| formula | space group | functional | shear modulus G [GPa] | Young modulus [GPa] | transverse contraction ratio | ρ [g/cc] | incompressibility K [GPa] | universal elastic anisotropy (A_U) |
|---|---|---|---|---|---|---|---|---|
| TlTmSe2 | R-3m | r2SCAN+rVV10 | 28.5 | 71.3 | 0.25 | 7.97 | 48.2 | 0.77 |